monoclinic La$_{3}$Mg$_{7}$Rh$_{4}$ [#12]
functional: r²SCAN
colour CIELAB (L*): 80
colour CIELAB (a*): 1
colour CIELAB (b*): 0.00
colour CIELAB (C*): 1

orthorhombic AcNaO$_{3}$Pd [#71]
functional: r²SCAN
hole mass (along b): 0.49 m_e
hole mass (along a): 2.8 m_e
hole mass (along c): 30 m_e

Ta3NbMo8 [Immm]
functional: r²SCAN
volume: 16.3 Å³ per atom

hexagonal close-packed rhenium
functional: isotropic Eliashberg theory in r²SCAN
superconducting temperature by isotropic Eliashberg theory in r2SCAN: 6.2 K
experiment: superconducting temperature = 1.697 K (hexagonal)